Calculated properties

Fr3AlF6 (Fm-3m, #225) | r²SCAN | Al-site V_zz: 0.00 ×10²¹ V/m² | F-site V_zz: 5.33 ×10²¹ V/m² | F-site field-gradient asymmetry parameter: 0.00
BaCaCd2Ag2 (P-3m1) | GGA-PBEsol | ρ_0λ along c: 27.07 10⁻¹⁶ Ω m² | Hill-averaged Poisson ratio: 0.326 | v_L (polycrystal): 3.033 km/s | polycrystalline transverse sound velocity: 1.540 km/s | Debye temperature from elastic constants: 171.7 K
FeUCl6 (C2/m, #12) | r²SCAN+U+rVV10 shifted to the HSE06 gap | photon energy hν at the 1 per micron onset of direct absorption: 3.14 eV | computed absorption threshold measured from the band-gap energy: 0.01 eV | photon energy hν at the 10 per micron onset of direct absorption: 4.51 eV | linear absorption coefficient (direct transitions, 589 nm): 0.00 per μm | ideal solar cell efficiency for a 0.5 μm thick absorber with direct absorption only: 1.2 %
R-3m KLaO2(0001) on P63/mmc MoSe2(0001) | r²SCAN+rVV10 | W_sep: 0.249 J m-2 | closest atomic contact across the interface: 3.28 Å | dipole-induced potential shift at the interface: -2.12 eV
PbWF6 (R-3, #148) | LDA+U+SOC | density of states within about 0.2 eV of the Fermi energy: 1.182 states/eV per atom
Magnéli phase Ti6O11 (010), O termination above TiO, from the bulk band edges | r²SCAN+U | surface ionisation energy: 4.15 eV
TbTe(100)/CuAl(001) interface | r²SCAN+rVV10 | W_sep: 1.48 J m-2 | closest atomic contact across the interface: 2.57 Å | work function difference (TbTe minus CuAl): -1.01 eV
Mo3SnS6Se2 (P3m1, #156) | GFN1-xTB (tight binding) | density of states within about 0.4 eV of the Fermi energy: 0.119 states/eV per atom
C7H4CoO2S (C2/c, #15) | r²SCAN+rVV10 | 2p orbital population per O atom (occupied states): 4.7 | occupied O 2p band center relative to the valence band maximum: -5.23 eV | 3p orbital population per S atom (occupied states): 4.4 | occupied S 3p band center relative to the valence band maximum: -3.37 eV
Ta4Nb3V (P4/mmm, #123) | r²SCAN | 5d orbital population per Ta atom (occupied states): 4.0 | DOS-weighted average of E − E_F over occupied Ta 5d states: -1.74 eV | 4d orbital population per Nb atom (occupied states): 4.3 | DOS-weighted average of E − E_F over occupied Nb 4d states: -1.73 eV | 3d orbital population per V atom (occupied states): 3.8 | DOS-weighted average of E − E_F over occupied V 3d states: -1.57 eV
Mg6SeS5 (P-62m, #189) | WC | computed bandgap energy: 3.19 eV
Ca4Mg3 (R-3, #148) | r²SCAN | unscreened Drude plasma energy: 3.64 eV | lowest-energy plasmon: 9.48 eV | −ε_1/ε_2 at 633 nm: 1.5 | fraction of incident sunlight absorbed by an opaque specimen: 26 % | light transmittance τ_v of a 10 nm layer: 52 % | spectral width of the hyperbolic regime: 0.00 eV
Li2MnSn3O8 (R-3m, #166) | r²SCAN+U | magnetization M: 0.00 μB per atom
C22H16F6O2S2 (P-1, #2) | r²SCAN | r2SCAN E_g w/o SOC: 2.40 eV
Ca2Mg6Zn3 (P-62m, #189) | r²SCAN | g(E_F): 0.60 per eV per atom
LaInS3 (P21/m), at 600 K | r²SCAN+rVV10 | a-axis κ_ph within one 100 nm crystallite: 1.0 W m-1 K-1 | κ_L along b in a single 100 nm grain: 1.4 W m-1 K-1 | κ_L along c in a single 100 nm grain: 0.79 W m-1 K-1
Ag2TeI6 (P-31m, #162) | optB88-vdW (remark: doubtful) | electron effective mass: 0.46 m₀
LiLa2Pt4Si3 (P-4m2, #115) | r²SCAN | DOS(E_F) (with SOC): 0.47 per eV per atom | cohesive energy with SOC: 5.51 eV per atom
NiSnF4 (P-1) | r²SCAN+U | bulk modulus: 38 GPa
K3Bi2ScTe6 (C2/m, #12) | r²SCAN+rVV10 | average partial charge on potassium by Bader partitioning: 0.79 e | average partial charge on bismuth by Bader partitioning: 0.90 e | average partial charge on scandium by Bader partitioning: 1.73 e | average partial charge on tellurium by Bader partitioning: -0.98 e
Cu4AuPO4 (I4/m, #87) | r²SCAN+rVV10 | ΔH_f: -0.71 eV per atom
C30H20Cl2 (P-1, #2) | r²SCAN+rVV10 | effective mass of electrons at an angle of 4° to [01−1]: 1.6 m₀ | electron eff. mass (7° off the (100) normal): 6.2 m₀ | effective mass of electrons at an angle of 6° to [011]: 26 m₀
HfMnPdRh (F-43m, #216) | PBEsol+DMFT | largest persistent d-electron local moment in the paramagnet: 3.841 μB | maximum instantaneous local moment of a d shell: 3.940 μB
La2Pt2Zn15 (R-3m, #166) | r²SCAN (remark: metallic, and in good metals electrons carry most of the heat) | ratio of bulk to shear moduli (K/G): 2.08 | speed of sound (longitudinal): 4.20 km/s | transverse sound velocity: 2.28 km/s | mean sound velocity v_m: 2.54 km/s | Debye temp.: 298 K | minimum lattice contribution to the thermal conductivity: 0.76 W m-1 K-1